Zr4CuAl (I422) was studied in DFT-r2SCAN, where its ΔE_f equals -0.2 eV atom⁻¹. A neutral Rh vacancy in RhPO4 (Imma) (site 8g at 0.25 0.13 0.25, Rh-rich) was studied in DFT-r2SCAN, where its formation energy before geometry optimization equals 5.47 eV and its net magnetic moment change Δμ equals 3 μ_B. Within PET-OMAD-S (machine-learned potential), Ca2MoO5 (C2) (at 3 GPa) is found to have a softest optical mode frequency at q = 0 (negative if unstable) of 153.8 1/cm. Within DFT-r2SCAN, Sr2Au5Ga3 (P-4m2) is found to have an average volume per atom of 22 Å³ per atom.